Computed values

We ran DFT-PBEsol on ordered Sn₀.₂₅Ge₀.₅Si₀.₂₅Te₂ (space group P4̄, #81) (remark: doubtful: it relaxed to a cell whose proportions differ from the given one's by over 8%) and found that its volume is 33.4 Å³/atom.